First-principles data

BLYP predicts that ordered Zr₂Si₀.₅Ge₀.₅ (space group P4/nbm, No. 125) ((1,1) superlattice) (remark: doubtful: it includes the strain energy of another functional's geometry) has a ΔE_f of -0.60 eV/atom. DFT (r2SCAN) predicts that Sc₆Ge₂TeS₃ (space group C2/m, No. 12) has an elastic shear modulus of 56.3 GPa, an elastic modulus of 138 GPa, a Poisson's ratio of 0.23, a theoretical density of 4.38 g/cm^3, a bulk modulus of 84.2 GPa and a universal elastic anisotropy (A_U) of 0.32. DFT (r2SCAN) gives scandium palladium silicide (Sc₆Pd₅Si) (space group Cmmm, No. 65) a PDOS(E_F) of scandium 3d orbitals per eV per atom of Sc of 0.66, a PDOS(E_F) of palladium 4d orbitals per eV per atom of Pd of 0.22 and a PDOS(E_F) of silicon 3p orbitals per eV per atom of Si of 0.45. DFT (r2SCAN) predicts that strontium iridium germanide (SrIrGe₂) (space group Cmcm, No. 63) has a ⟨V_Bader⟩(Sr) of 19.0 Å³, a ⟨V_Bader⟩(Ir) of 23.6 Å³ and a ⟨V_Bader⟩(Ge) of 20.9 Å³.